When Y3Pt3InSb2 (Imm2) is calculated with Meep, on r2SCAN, the wire-grid PER at 365 nm is 26.9 dB and the WGP transmittance at 365 nm is 66 %.

We ran Meep, on r2SCAN on Magnéli phase V6O11 and found that its wire-grid PER at 365 nm is 8.1 dB and its WGP transmittance at 365 nm is 81 %.

We ran Meep, on r2SCAN with the gap of HSE06 on pyrochlore Mn2Y2O7 and found that its wire-grid PER at 365 nm is 13.6 dB and its WGP transmittance at 365 nm is 77 %.

We ran Meep, on r2SCAN with the gap of HSE06 on Sc4NbV3Ir8Sb8 (P-4) and found that its wire-grid PER at 365 nm is 63.5 dB.

We ran Meep, on r2SCAN+rVV10 on BiAg2Li4Sb (P-4m2) and found that its wire-grid PER at 365 nm is 48.9 dB and its WGP transmittance at 365 nm is 59 %.

When Zn2Sc5Sb (I4/mcm) is calculated with Meep, on r2SCAN, the wire-grid PER at 365 nm is 22.9 dB and the WGP transmittance at 365 nm is 65 %.

When OsCoRe3 (Cmcm) (gap: HSE06, wavelength: 365, period: 100, width: 30, height: 150) is calculated with Meep, on r2SCAN, the wire-grid PER at 365 nm is 45.2 dB and the WGP transmittance at 365 nm is 62 %.

When Al2Hf5N3 (R-3m) is calculated with Meep, on r2SCAN, the wire-grid PER at 365 nm is 26.4 dB and the WGP transmittance at 365 nm is 66 %.